## SrZrSi2O7 (space group C2), at 600 K
r2SCAN meta-GGA results
lattice thermal conductivity κ$_L$ of an individual 100 nm crystallite along the a axis: 2.1 W/(m·K)
lattice thermal conductivity along the b axis within a single 100 nm grain: 1.4 W/(m·K)
grain-interior phonon thermal conductivity parallel to c at 100 nm grain size: 2.0 W/(m·K)

## manganese dihydride (space group I4/mmm)
HSE06+SOC results
remark: not the ground state
max. atomic spin moment m$_s$: 3.549 Bohr magnetons
magnitude of the largest atomic orbital magnetic moment: 0.010 Bohr magnetons

## Pd$_5$ZnSi (space group P4/mmm)
r2SCAN meta-GGA results
real part of the dielectric constant at a wavelength of 633 nm: -4.4
Im(ε) at 633 nm: 21

## Lu$_2$ZnSb (space group Amm2)
r2SCAN meta-GGA results
formation energy from the elements: -0.72 eV/atom

## AgBiSCl$_2$ (space group Cmcm), Sr substituting for Ag (Sr$_{Ag}$), Δμ at the growth limit of lowest defect ΔH$_f$
r²SCAN with HSE06 band edges results
formation energy (charge +1, Fermi level at VBM): -0.02 eV
formation energy (charge 0, Fermi level at VBM): 1.94 eV
formation energy (charge -1, Fermi level at VBM): 4.14 eV

## Ba$_8$Bi$_5$As (space group I$\bar{4}$)
r²SCAN+rVV10 results
rigidity modulus: 13.3 GPa
Young's modulus: 34.6 GPa
Poisson's ratio σ: 0.30
ρ: 6.40 g/cc
B: 28.6 GPa
Ranganathan–Ostoja-Starzewski anisotropy index: 0.86

## TlSr$_2$CoO$_5$ (space group Cmc2$_1$)
r²SCAN+U results
electron band mass: 0.61 m_0

## AsSeI (space group P2$_1$/c)
r²SCAN+rVV10 results
bulk modulus: 15 GPa

## AgPdF$_3$ (space group P2$_1$/m)
r²SCAN + SOC results
r2SCAN+SOC band gap: 0.66 eV

## Ta$_4$CN$_3$ (221) surface (space group Pm$\bar{3}$m), terminated by 2 Ta (out of Ta$_2$CN) over Ta$_2$N$_2$
r2SCAN meta-GGA results
work function φ: 4.42 eV

## Ag2CdSiSe2S2 (space group Fmm2)
r²SCAN + SOC results
remark: The undoped crystal's own electrons and holes change the coefficient by 10 μV/K or more up to 10¹⁸ per cm³ at 900 K, and the second set's often at heavier doping and lower temperature too. Those values hang on the gap, and on giving electrons and holes the same relaxation time. r2SCAN usually makes a gap too narrow. HSE06 gives these bands a gap of 1.54 eV
undoped thermopower S at 600 K with relaxation time inversely proportional to the DOS: -787 μV K⁻¹
undoped thermopower S at 900 K with relaxation time inversely proportional to the DOS: -521 μV K⁻¹

## a-Al$_2$O$_3$–HfO$_2$–SiO$_2$ (37.9 mol% Al$_2$O$_3$, 48.3 mol% HfO$_2$, 13.8 mol% SiO$_2$)
r²SCAN+rVV10 results
remark: a learned potential made the glass; this method failed its lab check; its conductivities tend to be low
Allen–Feldman κ at 100 K: 0.375 W/(m·K)
Allen–Feldman κ at 150 K: 0.570 W/(m·K)
Allen–Feldman κ at 200 K: 0.727 W/(m·K)
Allen–Feldman κ at 250 K: 0.845 W/(m·K)
Allen–Feldman κ at 400 K: 1.05 W/(m·K)
Allen–Feldman κ at 500 K: 1.11 W/(m·K)

## Ti$_3$ZnAl$_2$ (space group Cmmm)
HSE06 hybrid DFT results
remark: without LO-TO splitting
top zone-centre optical mode: 319 cm⁻¹

## GaAl$_4$N$_2$As$_3$ (space group R3m), biaxially strained by +0.75% in the (0001) plane
r2SCAN meta-GGA results
wavenumber of the lowest-lying optical phonon at the Brillouin zone centre (negative if imaginary): 52.25 cm⁻¹

## Zr$_2$GePTe$_2$ (space group P$\bar{4}$m2)
rev-vdW-DF2 results
remark: without LO-TO splitting
top zone-centre optical mode: 306 cm⁻¹

## Hf2Nb3C2N3 (space group C2/m), (100) surface, 9.2 Å film
DFT (PBEsol) results
density of states N(E) averaged over approximately E$_F$ ± 0.2 eV: 0.541 states/eV per atom